Crystal  Space group  Case  Functional  Remark  Result
KSr2SbO  P4/mmm  -  DFT-HSE06  -  calculated E_gap 1.14 eV
AuTeO4  Cmmm  -  r2SCAN+rVV10  -  gold 5d density of states at the Fermi energy per eV per gold atom 0.71; tellurium 5s density of states at the Fermi energy per eV per tellurium atom 0.27; tellurium 5p density of states at the Fermi energy per eV per tellurium atom 0.046; oxygen 2p density of states at the Fermi energy per eV per oxygen atom 0.23
YbPd2Al3  P6/mmm  -  DFT-r2SCAN  metallic, and in good metals electrons carry most of the heat  bulk/shear modulus ratio 1.97; compressional wave velocity 5.07 km s⁻¹; transverse speed of sound 2.79 km s⁻¹; average sound velocity 3.11 km s⁻¹; TD 356 K; theoretical minimum κL 0.88 W/m·K
BaNiIr2  R3m  -  DFT-r2SCAN  -  elastic constant C11 268 GPa; elastic constant C12 124 GPa; elastic constant C13 20.2 GPa; elastic constant C33 143 GPa; elastic constant C44 10.5 GPa; elastic constant C14 6.7 GPa
Hf2InSi2  Immm  -  DFT-PBEsol  -  formation energy -0.47 eV per atom
Sc3TiN4(201) surface  Cmmm  -  the study of adsorption in HSE06+D4 (starting from r2SCAN's structures)  -  E_ads(O) from HSE06+D4 0.27 eV
Rh2MoO6  P42/mnm  -  r2SCAN with spin–orbit coupling  The undoped crystal's own electrons and holes change the coefficient by 10 μV/K or more up to 10²¹ per cm³ at 300 K, up to 10²¹ at 600 K and up to 10²¹ at 900 K, and the second set's often at heavier doping and lower temperature too. Those values, of which some even have their sign reversed, hang on the overlap, and on giving electrons and holes the same relaxation time. r2SCAN can close a real gap. HSE06 gives these bands a gap of 0.63 eV  a-axis Seebeck coefficient αa (undoped, T = 300 K) 10 μV K⁻¹; a-axis Seebeck coefficient αa (undoped, T = 600 K) -44 μV K⁻¹; a-axis Seebeck coefficient αa (undoped, T = 900 K) -70 μV K⁻¹; intrinsic Seebeck coefficient along the c axis at 300 K 58 μV K⁻¹; intrinsic Seebeck coefficient along the c axis at 600 K 72 μV K⁻¹; intrinsic Seebeck coefficient along the c axis at 900 K 73 μV K⁻¹
KBeMnTe3  Cmcm  -  r2SCAN+rVV10  -  formation energy -0.66 eV per atom
Na5V3F12  P-62m  -  r2SCAN+U  -  magnetisation μ0M 0.38 T; spin polarization of the density of states at the Fermi level 100 %
BaLaAgO3  P2_1/m  -  DFT-r2SCAN  -  elastic constant C11 90.1 GPa; elastic constant C12 65.1 GPa; elastic constant C13 62.3 GPa; elastic constant C22 121 GPa; elastic constant C23 60.0 GPa; elastic constant C33 127 GPa
CdZn4Se4Te  Imm2  -  EV93  -  calculated minimum direct band gap 1.299 eV
TaCr2AlC2  P6_3/mmc  double counting: fixed, bands: r2scan, kelvin: 600  r2SCAN+DMFT at 600 K with a fixed double counting, paramagnetic  -  paramagnetic DMFT band gap 0.0 eV; largest long-lived local moment of the paramagnet along a single axis from dynamical mean-field theory 0.85 Bohr magnetons; maximum root-mean-square z component of the instantaneous local moment in DMFT 2.12 Bohr magnetons
Sc4AsSe2S  P2/m  -  DFT-r2SCAN  -  bare intraband plasma frequency ħω_p 4.00 eV; unscreened plasma energy (minimum over polarisation directions) 3.33 eV; lowest plasmon energy 18.43 eV; −ε′/ε″ (633 nm) 0.02; solar-weighted absorptance of an optically thick sample 52 %; daylight transmittance of a 10 nm film 69 %
Gd2GeCl2  P-3m1  at 300 K  r2SCAN+rVV10  -  median phonon group velocity (heat-carrying modes, κ_max direction) 1.7 km s⁻¹; median τph (heat carriers, highest-κ direction) 17 ps
Rb3Ce2US6  C2/m  -  r2SCAN+rVV10  -  E_hull 0.0 meV per atom; E_coh 4.97 eV per atom; volumetric mass density 4.56 g/cc; formation energy per atom including spin-orbit coupling -1.994 eV per atom
Ba2Pd2Zn  Immm  -  DFT-r2SCAN  -  magnitude of the Pd quadrupole coupling constant 167 MHz; maximum palladium nuclear quadrupole resonance (NQR) frequency 46.4 MHz; principal component of the electric field gradient at the zinc site 7.31 ×10²¹ V/m²; EFG asymmetry (Zn) 0.89; magnitude of the Zn quadrupole coupling constant 21.6 MHz; maximum zinc nuclear quadrupole resonance (NQR) frequency 5.81 MHz